First-principles data

Calculations on tetragonal Ca5FSb3 [No. 140] with r2SCAN+rVV10 yield a shear modulus of elasticity of 29.7 GPa, a Young's modulus (Y) of 72.7 GPa, a lateral contraction ratio ν of 0.22, a ρ_calc of 3.94 g/cm³, a bulk modulus (K) of 44.0 GPa and an elastic anisotropy (universal index) of 0.16.

Calculations on ZrRuSi [Ima2] with PET-MAD-S 1.6 (machine-learned potential) yield an energy relative to the P-62m phase of -4.50 meV/atom.

Calculations on triclinic B2F8H6N2 [No. 2] with r2SCAN+rVV10 yield a 11 component of the elastic stiffness tensor in Voigt notation of 56.5 GPa, a 12 component of the elastic stiffness tensor in Voigt notation of 24.2 GPa, a 13 component of the elastic stiffness tensor in Voigt notation of 20.1 GPa, a 22 component of the elastic stiffness tensor in Voigt notation of 35.9 GPa, a 23 component of the elastic stiffness tensor in Voigt notation of 28.0 GPa and a 33 component of the elastic stiffness tensor in Voigt notation of 88.1 GPa.

Calculations on Sn incorporated on the As sublattice in orthorhombic barium strontium arsenide Ba2SrAs4 [No. 43] (16b (0.08, 0, 0.01)) with r2SCAN+rVV10 with HSE06 band edges yield an emission bandwidth at 300 K for hole capture by a center of charge -1 of 0.23 eV.

With r2SCAN+rVV10 and r2SCAN, we obtain for orthorhombic potassium arsenide KAs [No. 19] (remark: signs depend on the cell's orientation) a piezoelectric stress constant (e14) of 0.08 C/m2, a piezoelectric stress constant (e25) of 0.22 C/m2 and a piezoelectric stress constant (e36) of -0.07 C/m2.

With r2SCAN+rVV10, we obtain for orthorhombic indium gallium iodide InGa4I5 [No. 71] a conduction-band effective mass along c of 0.29 m_e, an electron m* (∥ b) of 0.31 m_e and an effective electron mass in the a direction of 0.32 m_e.

Calculations on Au3IrOF4 [Cmme] with r2SCAN+rVV10 (remark: the magnetic order is undecided) yield a net spin moment of 0.10 Bohr magnetons per atom.

Calculations on tetragonal lithium uranium sulfide Li4US5 [No. 87] with HSE06 hybrid DFT yield a theoretical Eg (direct) of 2.06 eV, a theoretical band gap in the presence of spin-orbit coupling of 1.74 eV and a theoretical min. direct gap (incl. SOC) of 1.74 eV.

With r2SCAN+rVV10, we obtain for C18H14BrNO2S [P-1] an energy above the convex hull of 239 meV/atom, a cohesive energy of the solid of 5.12 eV/atom and a ρ_calc of 1.69 g/cm³.

Calculations on a neutral vacancy on the Fe sublattice in L10 iron palladium [No. 123] (in the iron-rich limit) with r2SCAN meta-GGA yield a defect formation enthalpy ΔHf of 1.34 eV.

Calculations on LaScO3/PbZr0.5Ti0.5O3 on KTaO3(001) with a dielectric-dependent hybrid + SOC yield a valence band offset Ev(LaScO3) − Ev(PbZr0.5Ti0.5O3) of -0.924 eV, a theoretical energy gap of LaScO3 of 6.200 eV and a theoretical energy gap of PbZr0.5Ti0.5O3 of 3.133 eV.

Calculations on rhombohedral Y2Co14Ga3 intermetallic [No. 160] with r2SCAN meta-GGA yield an electronic DOS at the Fermi energy of 0.69 per eV per atom.

Calculations on orthorhombic Y2Co2Cu intermetallic [No. 71] with HSEsol (remark: doubtful) yield a frequency of the lowest Γ-point optical mode (negative values denote imaginary frequencies) of -638.5 cm⁻¹.

With r2SCAN+rVV10, we obtain for glassy As17Se83 (at.%) (remark: a learned potential made the glass) a harmonic specific heat at 500 K of 0.313 J g⁻¹ K⁻¹ and a harmonic specific heat at 600 K of 0.315 J g⁻¹ K⁻¹.

Calculations on hexagonal CrN (chromium mononitride) [No. 194] with r2SCAN meta-GGA yield an EFG Vzz (N) of -0.33 ×10²¹ V/m², a N-site field-gradient asymmetry parameter of 0.55, an unsigned quadrupole coupling constant (QCC) of N of 0.165 MHz and a position of the highest-frequency peak in the nitrogen NQR spectrum of 0.147 MHz.

With r2SCAN+rVV10, we obtain for tetragonal Br10NRe2Tl3 [No. 139] a shortest Re–N bond length of 1.80 angstrom, a shortest Re–Br bond length of 2.50 angstrom and a shortest Tl–Br bond length of 3.33 angstrom.